DFT results

1. corundum iridium sesquioxide: r2SCAN+D3(BJ)-ATM calculated bandgap energy 1.3 eV
2. orthorhombic Ac2N4Pa (Pbam): DFT-HSE06 calculated bandgap energy 0.1 eV
3. LaAgOS (Cmme): PBE0 calculated bandgap energy 3.3 eV
4. rhombohedral AgPt3 (R-3m), (11-20) surface plane, 8.3 Å thick: HISS calculated bandgap energy 0.0 eV
5. orthorhombic BaCa2S3 (Immm): GW (G0W0@PBEsol) calculated bandgap energy 3.2 eV
6. tetragonal As4La2Pd3Pt (P-4m2): DFT-HSE06 calculated bandgap energy 0.0 eV
7. monoclinic Ag2CaF6Sr (P2_1/c): DFT-HSE06 calculated bandgap energy 4.2 eV
8. Sr3SeO6 (R-3), on the lattice of Ba3SeO6: DFT-PBEsol calculated bandgap energy 1.9 eV
9. monoclinic Ca2NSn (P2_1/m): DFT-HSE06 calculated bandgap energy 0.0 eV
10. tetragonal Mg2SSe (P4/mmm), 3/3 superlattice: DFT-r2SCAN calculated bandgap energy 2.8 eV
11. orthorhombic O5Sc2Ti (Cmc2_1): DD-r2SCANH calculated bandgap energy 5.9 eV
12. tetragonal HgPbSe2 (P-4m2), +1% isotropic strain within the (110) plane: DFT-PBEsol (remark: doubtful: the gap is so narrow that the bands may be crossed or inverted) calculated bandgap energy 0.1 eV
13. Zn5Te3Se2 (I4/mmm): r2SCAN+rVV10 calculated bandgap energy 0.0 eV
14. rhombohedral AsLa2Sb (R-3m): HISS calculated bandgap energy 0.0 eV
15. orthorhombic C2Nb2Ti (Immm): HSEsol+SOC calculated bandgap energy 0.0 eV
16. half-Heusler HfPbPt, (110) surface plane, 4.5 Å thick: HISS calculated bandgap energy 0.5 eV
17. monoclinic indium orthoniobate (P2/c): QSGW calculated bandgap energy 6.2 eV
18. trigonal Mn2Nb2O9Zn2 (P-3c1): r2SCAN+U calculated bandgap energy 2.2 eV
19. Li2O (Fm-3m): PBE0 calculated bandgap energy 7.4 eV; vs experiment: band gap = 8.0 eV (single crystal)
20. trigonal Ga2Mg2Se3Te2 (P-3m1), in the Mg2Al2Se3Te2 lattice: TASK calculated bandgap energy 1.9 eV
21. triclinic C10H9Cl2HgN3 (P-1): r2SCAN+rVV10 calculated bandgap energy 2.7 eV
22. monoclinic MoNa2O6Re (P2_1/c): DFT-HSE06 calculated bandgap energy 0.5 eV
23. Mn2Ti3V(PO4)6 (P1): DFT-HSE06 calculated bandgap energy 1.6 eV
24. Sc2Mn12P7 (P-6): DFT-r2SCAN calculated bandgap energy 0.0 eV
25. rhombohedral Pt3RhSr2 (R-3m): DFT-r2SCAN calculated bandgap energy 0.0 eV
26. trigonal Al2As3B (P3m1), +0.5% uniaxial strain parallel to [0001]: DFT-HSE06 calculated bandgap energy 1.2 eV
27. rhombohedral S6Sn2Ti (R-3): HSE06+D3(BJ) calculated bandgap energy 0.8 eV
28. ZrCu3 (P63/mmc), (0001) surface, 4.2 Å film: DFT-HSE06 calculated bandgap energy 0.0 eV
29. Ba3MoO6 (C2/m): r2SCAN+rVV10 calculated bandgap energy 2.4 eV
30. β-magnesium pyrovanadate, +3% (001) biaxial strain, out-of-plane dimension fixed: DFT-r2SCAN calculated bandgap energy 3.2 eV
31. tetragonal AsCa2H (P4/nmm), (100) surface plane, 4.4 Å thick: SCAN+rVV10 calculated bandgap energy 2.2 eV
32. triclinic AgHg2InS2Se2 (P1): CAM-B3LYP calculated bandgap energy 3.1 eV